compound	space group	theory	remark	result	experiment
CsKTeO3	P-3m1	DFT (r2SCAN)	-	energy above hull (E_hull) 0.0 meV atom⁻¹; E_coh 3.69 eV atom⁻¹; density ρ 4.25 g/cm³; DFT+SOC formation energy -1.627 eV atom⁻¹	-
K2HgSnI4	C2/m	r²SCAN+rVV10	-	energy above hull (E_hull) 66 meV atom⁻¹; E_coh 2.46 eV atom⁻¹; density ρ 4.75 g/cm³; DFT+SOC formation energy -0.956 eV atom⁻¹	-
MgAl2O4	Pnma	DFT (r2SCAN)	-	energy above hull (E_hull) 83 meV atom⁻¹; E_coh 6.07 eV atom⁻¹; density ρ 3.52 g/cm³	MgAl2O4 (Fd-3m): cohesive energy 6.101 eV per atom; MgAl2O4 (spinel, Fd-3m): density 3.55 g/cm³ (specific gravity of mineral)
BaZrMoN4	P2_1/m	DFT (r2SCAN)	-	energy above hull (E_hull) 63 meV atom⁻¹; E_coh 5.74 eV atom⁻¹; density ρ 5.35 g/cm³	-
Sr2AgPbCl8	P-1	r²SCAN+rVV10	-	energy above hull (E_hull) 53 meV atom⁻¹; E_coh 3.64 eV atom⁻¹; density ρ 3.93 g/cm³; DFT+SOC formation energy -1.895 eV atom⁻¹	-
Tl3PrNd2Se6	C2/m	r²SCAN+rVV10	4f levels left out	energy above hull (E_hull) 0.0 meV atom⁻¹; density ρ 6.87 g/cm³; DFT+SOC formation energy -1.548 eV atom⁻¹	-
TmNiSb	F-43m	DFT (r2SCAN)	4f levels left out	energy above hull (E_hull) 0.0 meV atom⁻¹; density ρ 9.52 g/cm³; DFT+SOC formation energy -1.014 eV atom⁻¹	-
C12H22Er2O23	P1	r²SCAN+rVV10	4f levels left out	energy above hull (E_hull) 96 meV atom⁻¹; density ρ 2.72 g/cm³	-
KBe2(BO3)F2	R-3c	DFT (r2SCAN)	-	energy above hull (E_hull) 0.0 meV atom⁻¹; E_coh 5.81 eV atom⁻¹; density ρ 2.44 g/cm³	KBe2(BO3)F2 (R32): density 2.4 g/cm³ (single crystal)
KNa2NpO4	Fmmm	DFT (r2SCAN)	-	energy above hull (E_hull) 18 meV atom⁻¹; E_coh 4.84 eV atom⁻¹; density ρ 5.62 g/cm³; DFT+SOC formation energy -2.516 eV atom⁻¹	-
SrCuRuO6	C2	DFT (r2SCAN)	-	energy above hull (E_hull) 117 meV atom⁻¹; E_coh 4.51 eV atom⁻¹; density ρ 4.81 g/cm³	-
C16H12FIO2S	P-1	r²SCAN+rVV10	-	energy above hull (E_hull) 249 meV atom⁻¹; E_coh 5.05 eV atom⁻¹; density ρ 1.89 g/cm³; DFT+SOC formation energy -0.125 eV atom⁻¹	-
Ba2SrSnS4	Imma	r²SCAN+rVV10	-	energy above hull (E_hull) 79 meV atom⁻¹; E_coh 4.69 eV atom⁻¹; density ρ 4.33 g/cm³; DFT+SOC formation energy -1.917 eV atom⁻¹	-
FrH2Cl	Pmmn	r²SCAN+rVV10	-	energy above hull (E_hull) 40 meV atom⁻¹; density ρ 4.40 g/cm³; DFT+SOC formation energy -1.096 eV atom⁻¹	-
KTaS5	P21/c	DFT (r2SCAN)	-	energy above hull (E_hull) 0.0 meV atom⁻¹; E_coh 4.32 eV atom⁻¹; density ρ 3.77 g/cm³; DFT+SOC formation energy -0.949 eV atom⁻¹	-
K3PtHS2O6Cl2	Cmc2_1	DFT (r2SCAN)	-	energy above hull (E_hull) 46 meV atom⁻¹; E_coh 4.02 eV atom⁻¹; density ρ 3.26 g/cm³; DFT+SOC formation energy -1.610 eV atom⁻¹	-